DFT results

Ga7Te10 (R32, rhombohedral)
functional: r²SCAN
unit cell volume (hexagonal axes, 102 atoms): 3320 Å³

PdAu4 (I4/m)
functional: r²SCAN
volume of the unit cell (Z = 2): 169.5 Å³

ilmenite-type ZnSiO3 (R-3)
functional: PBEsol
unit cell volume (hexagonal axes, 30 atoms): 271.0 Å³

Pt3S5Se (R3)
functional: rev-vdW-DF2
conventional cell volume (hexagonal axes, Z = 3): 502.9 Å³

Sn4Ru2Sc6La2Sr2N (P4/mmm, tetragonal)
functional: r²SCAN
unit-cell volume (17 atoms): 421.1 Å³

SnCr2NiO6 (R3, rhombohedral)
functional: MACE-MPA-0 (machine-learned potential)
unit cell volume (hexagonal axes): 326.2 Å³
number of formula units Z: 3

ordered Hf0.25Zr0.5Ti0.25Se2 (Amm2, orthorhombic)
functional: PBE
unit cell volume (24 atoms): 711.3 Å³

Au3LiNa4O4 (Cm, monoclinic)
functional: r2SCANh
cell volume: 785.3 Å³
number of formula units Z: 4

AlGa4InAs6 (P3m1, trigonal)
functional: GFN1-xTB (tight binding)
volume of the unit cell: 284.5 Å³
number of atoms in the cell: 12

Ir4MgSr2Ge3 (P-4m2, tetragonal)
functional: r²SCAN
cell volume V: 189.6 Å³
number of atoms in the cell: 10
volume per atom: 18.96 Å³

Mg16La6CrCd6 (Fm-3m)
functional: PBE
conventional cell volume (Z = 4): 2943 Å³

Li4Sn2SO5 (Cm)
functional: MACE-MPA-0+D3(BJ) (machine-learned potential)
volume of the conventional unit cell (24 atoms): 317.3 Å³
volume per atom: 13.22 Å³